Simulation summary

HSE06 gives the C$_\text{Al}$–Cl$_\text{O}$ center in sapphire (aluminum(III) oxide) (remark: C_Al–Cl_O(-3) has rearranged away from the named sites; C_Al–Cl_O(-4) can rearrange into a lower defect; C_Al–Cl_O(-4) has rearranged away from the named sites; C_Al–Cl_O(-4) may not be converged; C_Al–Cl_O can rearrange into a lower defect) a transition level (3-/4-) above E$_{v}$ of 6.72 eV and a transition level (3-/4-) below E$_{c}$ of 1.39 eV.
r²SCAN gives B2 Ni1 Ru1 Sr1 [I$\bar{4}$m2] a minimum nickel–boron bond distance d$_{min}$ of 2.04 angstrom, a minimum ruthenium–boron bond distance d$_{min}$ of 2.04 angstrom and a minimum strontium–boron bond distance d$_{min}$ of 3.24 angstrom.
r²SCAN predicts that tungsten digermanide [I4/mmm] has a V/N of 15.1 Å³/atom.
r2SCAN+rVV10 predicts that Ca1 P1 Sn1 [P4/nmm] has an occupation n_5s per Sn atom of 1.5, an occupied Sn 5s band center relative to the Fermi level of -7.52 eV, an occupation n_5p per Sn atom of 2.6, an occupation n_3p per P atom of 4.5 and an occupied P 3p band center relative to the Fermi level of -2.26 eV.
r²SCAN predicts that Al2 Ca3 O8 Ti1 [P2$_{1}$] has an average Bader volume per Ca atom of 11.3 Å^3, an average Bader volume per Al atom of 3.4 Å^3, an average Bader volume per Ti atom of 6.7 Å^3 and an average Bader volume per O atom of 13.8 Å^3.
HSEsol predicts that Ru3Co3Ni [I4mm] (remark: doubtful: the run may have ended in a false, metastable or unconverged electronic or spin state) has a net spin moment of 1.39 Bohr magnetons per atom.
r²SCAN predicts that interstitial H next to interstitial H in hexagonal La2O3 [P-3m1] has a metastable double acceptor level (-/2-) above E$_{v}$ of 1.67 eV.
r²SCAN gives Al2 Rh1 Sc1 [Cmcm] an interband part of Im ε(ω) at a photon energy of 3 eV of 12 and an interband part of Im ε(ω) at a photon energy of 5 eV of 8.0.